Computed values

1. TlZnEr (P6_3/mmc): r2SCAN field gradient Vzz (Zn) 5.07 ×10²¹ V/m², field gradient's asymmetry (Zn) 0.00, quadrupole coupling size (Zn) 15.0 MHz, highest NQR line (Zn) 4.49 MHz, field gradient Vzz (Tl) 13.8 ×10²¹ V/m², field gradient's asymmetry (Tl) 0.00
2. Na2Li2B2O5 (Cmcm): r2SCAN field gradient Vzz (Li) 0.083 ×10²¹ V/m², field gradient's asymmetry (Li) 0.53, quadrupole coupling size (Li) 0.081 MHz, highest NQR line (Li) 0.042 MHz, field gradient Vzz (B) 2.60 ×10²¹ V/m², field gradient's asymmetry (B) 0.43